Calculated properties

C26H20B2F8N8Pd in P-1
functional: r2SCAN+rVV10
energy above the convex hull: 237 meV/atom
cohesive energy: 5.22 eV atom⁻¹
crystallographic density D$_{x}$: 1.91 g/cm³

Pa$_{2}$RaS$_{6}$ in P-31m
functional: r2SCAN+rVV10
energy above the convex hull: 0.0 meV/atom
cohesive energy: 5.69 eV atom⁻¹
crystallographic density D$_{x}$: 5.25 g/cm³
formation energy with SOC: -1.947 eV atom⁻¹

C$_{13}$H$_{10}$Br$_{2}$N$_{2}$O in C2/c
functional: r2SCAN+rVV10
energy above the convex hull: 281 meV/atom
cohesive energy: 5.05 eV atom⁻¹
crystallographic density D$_{x}$: 2.02 g/cm³

ordered K$_{0.8}$Na$_{0.2}$F in R-3m
functional: r2SCAN
energy above the convex hull: 24 meV/atom
cohesive energy: 3.80 eV atom⁻¹
crystallographic density D$_{x}$: 2.62 g/cm³

Fe$_{2}$MgBa$_{2}$B$_{2}$P$_{4}$O$_{18}$ in P1
functional: r2SCAN+U
energy above the convex hull: 10 meV/atom
crystallographic density D$_{x}$: 3.99 g/cm³

orthorhombic CrYO$_{3}$
functional: r2SCAN+U
energy above the convex hull: 0.0 meV/atom
crystallographic density D$_{x}$: 5.73 g/cm³
measured: density = 5.746 g/cm³ (perovskite, from unit-cell volume)

Cr2S2IBr in Pmm2
functional: r2SCAN+rVV10
energy above the convex hull: 9 meV/atom
cohesive energy: 3.73 eV atom⁻¹
crystallographic density D$_{x}$: 4.34 g/cm³
formation energy with SOC: -0.959 eV atom⁻¹

C$_{8}$H$_{13}$NO$_{3}$S in P2$_{1}$
functional: r2SCAN+rVV10
energy above the convex hull: 159 meV/atom
cohesive energy: 4.50 eV atom⁻¹
crystallographic density D$_{x}$: 1.41 g/cm³

Ba$_{2}$Te$_{3}$O$_{10}$ in C2/m
functional: r2SCAN
energy above the convex hull: 102 meV/atom
cohesive energy: 4.30 eV atom⁻¹
crystallographic density D$_{x}$: 6.05 g/cm³
formation energy with SOC: -1.672 eV atom⁻¹

AgTl$_{2}$LiTe$_{4}$ in I-4
functional: r2SCAN+rVV10
energy above the convex hull: 71 meV/atom
cohesive energy: 2.75 eV atom⁻¹
crystallographic density D$_{x}$: 6.30 g/cm³
formation energy with SOC: -0.312 eV atom⁻¹

MnAgKBr$_{4}$ in P2$_{1}$/m
functional: r2SCAN+U+rVV10
energy above the convex hull: 70 meV/atom
crystallographic density D$_{x}$: 4.16 g/cm³

UScK$_{2}$Te$_{4}$ in P2/m
functional: r2SCAN+rVV10
energy above the convex hull: 17 meV/atom
cohesive energy: 4.11 eV atom⁻¹
crystallographic density D$_{x}$: 5.23 g/cm³
formation energy with SOC: -1.330 eV atom⁻¹

BaP in Pbca
functional: r2SCAN+rVV10
energy above the convex hull: 20 meV/atom
cohesive energy: 4.11 eV atom⁻¹
crystallographic density D$_{x}$: 4.32 g/cm³

C15H17NO5S2 in P21
functional: r2SCAN+rVV10
energy above the convex hull: 208 meV/atom
cohesive energy: 4.79 eV atom⁻¹
crystallographic density D$_{x}$: 1.54 g/cm³

MnGeO$_{2}$ in P2$_{1}$
functional: r2SCAN+U+rVV10
energy above the convex hull: 197 meV/atom
crystallographic density D$_{x}$: 5.11 g/cm³

Ag3Br2Cl in P3m1
functional: r2SCAN+rVV10
energy above the convex hull: 84 meV/atom
cohesive energy: 2.73 eV atom⁻¹
crystallographic density D$_{x}$: 5.05 g/cm³

VPbTeO$_{6}$ in P-31c
functional: r2SCAN
energy above the convex hull: 27 meV/atom
cohesive energy: 4.68 eV atom⁻¹
crystallographic density D$_{x}$: 6.43 g/cm³
formation energy with SOC: -1.654 eV atom⁻¹

ScAcTeO$_{6}$ in P312
functional: r2SCAN
energy above the convex hull: 0.0 meV/atom
cohesive energy: 5.72 eV atom⁻¹
crystallographic density D$_{x}$: 6.20 g/cm³
formation energy with SOC: -2.722 eV atom⁻¹

Si
functional: r2SCAN
energy above the convex hull: 0.0 meV/atom
cohesive energy: 4.67 eV atom⁻¹
crystallographic density D$_{x}$: 2.31 g/cm³
measured: cohesive energy = 109 kcal/mol (298 K), density = 2.329 g/cm³ (diamond, 300 K)

PuLaCl$_{6}$ in P-6
functional: r2SCAN+U
energy above the convex hull: 2 meV/atom
crystallographic density D$_{x}$: 4.70 g/cm³

Re$_{2}$CuBa$_{4}$O$_{12}$ in C2/m
functional: r2SCAN+U
energy above the convex hull: 0.0 meV/atom
crystallographic density D$_{x}$: 7.43 g/cm³
formation energy with SOC: -2.490 eV atom⁻¹

LiRbCN$_{2}$ in P2/c
functional: r2SCAN
energy above the convex hull: 47 meV/atom
cohesive energy: 4.52 eV atom⁻¹
crystallographic density D$_{x}$: 2.98 g/cm³

beta-VAgO$_{3}$ in C2/m
functional: r2SCAN
energy above the convex hull: 19 meV/atom
cohesive energy: 5.05 eV atom⁻¹
crystallographic density D$_{x}$: 5.28 g/cm³
measured: VAgO3 (orthorhombic): density = 5200 kg/m³

Na2GeSe3 in P21/c
functional: r2SCAN+rVV10
energy above the convex hull: 0.0 meV/atom
cohesive energy: 3.30 eV atom⁻¹
crystallographic density D$_{x}$: 3.80 g/cm³
measured: Na2GeSe3 (monoclinic, second modification): density = 3.76 g/cm³ (directly measured)